Task: estimate the GGA-PBE result for HfTiBN in R3m, No. 160.
Answer: unit cell volume (hexagonal axes, 12 atoms) 140.3 Å³ and volume per atom 11.69 Å³